Calculated properties

formula	space group	system	method	result
tetragonal GaIr₅Sc₂Si₂	P4/mbm	element: Sc	a learned potential, harmonic, on a structure that the potential relaxed and DFT didn't	upper edge divided by lower edge of the lowest-frequency gap in the phonon spectrum computed with a machine-learning force field (1 without a gap) 1.11; zero-point energy from a machine-learned potential 37.2 meV atom⁻¹; harmonic lattice entropy at 298 K from ML force field phonons 318 J/(mol K); average vibrational frequency of Sc from a machine-learning potential 215 1/cm; single-axis rms vibrational amplitude of scandium at 298 K with a machine learning interatomic potential 0.077 angstrom
tetragonal Ge₂MoTi₂	P4/mbm	element: Ge	a learned potential, harmonic, on a structure that the potential relaxed and DFT didn't	upper edge divided by lower edge of the lowest-frequency gap in the phonon spectrum computed with a machine-learning force field (1 without a gap) 1; zero-point energy from a machine-learned potential 39.7 meV atom⁻¹; harmonic lattice entropy at 298 K from ML force field phonons 136.0 J/(mol K); average vibrational frequency of Ge from a machine-learning potential 213 1/cm; single-axis rms vibrational amplitude of germanium at 298 K with a machine learning interatomic potential 0.062 angstrom
Cs2MgSnS4	C2	-	PET-MAD, harmonic (on a structure that the potential relaxed and DFT didn't)	upper edge divided by lower edge of the lowest-frequency gap in the phonon spectrum computed with a machine-learning force field (1 without a gap) 1.21; zero-point energy from a machine-learned potential 30.8 meV atom⁻¹; harmonic lattice entropy at 298 K from ML force field phonons 322.4 J/(mol K); constant-volume heat capacity CV at 298 K (MLIP, harmonic approximation) 184.8 J/(mol K)
tetragonal HNaPd	P4/mmm	-	PET-OMAD, harmonic (on a structure that the potential relaxed and DFT didn't)	upper edge divided by lower edge of the lowest-frequency gap in the phonon spectrum computed with a machine-learning force field (1 without a gap) 1.75; zero-point energy from a machine-learned potential 75.2 meV atom⁻¹; harmonic lattice entropy at 298 K from ML force field phonons 81.9 J/(mol K); constant-volume heat capacity CV at 298 K (MLIP, harmonic approximation) 57.9 J/(mol K)